First-principles data

With HSE06 hybrid DFT, we obtain for CrCo3 (space group Pm-3m, #221) (on the lattice of CrPd3) a density of states within about 0.4 eV of the Fermi level of 0.384 states/eV per atom, a spin polarisation near the Fermi level of -40.83 % and a largest spin moment on one atom of 4.098 μB.
With r2SCAN+rVV10, we obtain for C7H11NO7 (space group P2_1, #4) a mean electron mass of 41.00 electron masses.
With LDA (VWN), we obtain for Ti2Ge (space group I4/mmm, #139) a density of states within about 0.2 eV of the Fermi level of 0.971 states/eV per atom.
Calculations on FePt6Pd (space group Pmm2, #25) with HISS yield a calculated band gap of 0.00 eV.
With MACE-MPA-0 (machine-learned potential), we obtain for UFe4B (space group P6/mmm, #191) a volume of 12.3 Å³ per atom.
Calculations on a random alloy of Hf0.75Sc0.25Ge2 (space group Cmcm) with r2SCAN meta-GGA yield an energy of formation of -0.52 eV per atom.
Calculations on Co3Ni (space group Pm-3m, #221) (at 3 GPa) with MEAM (force field) yield a lowest optical phonon at the zone centre (negative if imaginary) of 213.0 cm⁻¹.
Calculations on CsK2InBr6 (space group R3, #146) with r2SCAN+rVV10 yield a mean Bader basin volume (Cs) of 39.6 Å³, a mean Bader basin volume (K) of 22.5 Å³, a mean Bader basin volume (In) of 15.3 Å³ and a mean Bader basin volume (Br) of 43.5 Å³.
Calculations on the AlSb/Al0.75In0.25Sb heterojunction on GaSb(001) with HSE06 + SOC yield an electron barrier from the first layer into the second of -0.002 eV, a hole barrier from the first layer into the second of -0.191 eV, a calculated first layer's gap of 1.456 eV and a calculated second layer's gap of 1.262 eV.
Calculations on ZnNi3O4 (space group Pm-3n, #223) with CHGNet 0.3.0 (machine-learned potential) yield a volume of 10.3 Å³ per atom.
Calculations on Sr3Au2 (space group R-3, #148) with r2SCAN meta-GGA yield a rms displacement along one axis at 0 K (Sr) of 0.049 Å and a rms displacement along one axis at 0 K (Au) of 0.044 Å.
With r2SCAN meta-GGA, we obtain for HfZn2 (space group P-62m, #189) a colour CIELAB (L*) of 80, a colour CIELAB (a*) of -1, a colour CIELAB (b*) of 4 and a colour CIELAB (C*) of 4.
Calculations on RuRh5 (space group P4/mmm, #123) with r2SCAN meta-GGA yield a field gradient Vzz (Ru) of -0.94 ×10²¹ V/m², a field gradient's asymmetry (Ru) of 0.00, a quadrupole coupling size (Ru) of 10.4 MHz and a highest NQR line (Ru) of 3.13 MHz.
With r2SCAN meta-GGA, we obtain for a self-trapped electron in BaY2Si2O7F2 (space group P-1) a trapping energy of 0.59 eV, a level below conduction band of 1.74 eV, a distortion energy of 1.15 eV and a hopping barrier of 0.35 eV.
With r2SCAN+U, we obtain for RbNa2PuF6 (space group R3) an energy above hull of 69 meV/atom and a density of 4.89 g/cm³.
With r2SCAN+rVV10, we obtain for C10H9Mo2N3O8 (space group P-1, #2) an electrons per atom (filled shells, N 2p) of 3.3, a band centre from the valence band top (filled shells, N 2p) of -5.12 eV, an electrons per atom (filled shells, H 1s) of 0.7 and a band centre from the valence band top (filled shells, H 1s) of -5.93 eV.